Computed values

DFT (r2SCAN) gives PaNp2S3 (C2/m) a mean atomic volume of 21.8 Å3/atom.

r2SCAN+rVV10 gives Mn1 Rb1 Te2 (I-4m2) a shear elastic modulus of 10.0 GPa, a Young's modulus E of 26.4 GPa, a Poisson ratio of 0.32, a volumetric mass density of 4.76 g/cc, a bulk modulus of 25.1 GPa and a universal anisotropy index (5G_V/G_R + K_V/K_R − 6) of 2.2.